Q: What does r2SCAN+rVV10 give for monoclinic Sn2Y6SbTe3 (space group C2/m, monoclinic)?
A: The shortest Y–Sn distance is 3.01 Å, the shortest Y–Sb distance is 3.05 Å and the shortest Y–Te distance is 3.14 Å.

Q: What does r2SCAN meta-GGA give for orthorhombic HfCa2S4 (space group Cmmm, orthorhombic)?
A: The shortest Hf–S distance is 2.56 Å and the shortest Ca–S distance is 2.80 Å.

Q: What does r2SCAN meta-GGA give for hexagonal InMn4GeC2 (space group P-6m2, hexagonal)?
A: The shortest Mn–C distance is 1.98 Å, the shortest Mn–Ge distance is 2.54 Å and the shortest Mn–In distance is 2.87 Å.

Task: estimate the r2SCAN meta-GGA result for TiPd2Bi (space group P4/mmm).
Answer: smallest palladium–palladium separation d_min 2.66 Å, shortest Ti–Pd distance 2.74 Å and shortest Pd–Bi distance 3.04 Å